C14H13N2O6V (P-1, triclinic) | r2SCAN+rVV10 | NN H–C separation 1.08 angstrom | NN C–O separation 1.30 angstrom | NN N–C separation 1.30 angstrom | NN C–C separation 1.37 angstrom | NN V–O separation 1.59 angstrom
Hf3AgN (Cmcm, orthorhombic) | r2SCAN | NN Hf–N separation 2.23 angstrom | NN Hf–Ag separation 2.85 angstrom
Na2H2P2O7·6H2O (C2/c, monoclinic) | r2SCAN+rVV10 | NN H–O separation 0.97 angstrom | NN P–O separation 1.50 angstrom | NN Na–O separation 2.31 angstrom
MgAl2Te3Se (P1) | r2SCAN+rVV10 | NN Al–Se separation 2.42 angstrom | NN Mg–Se separation 2.59 angstrom | NN Al–Te separation 2.62 angstrom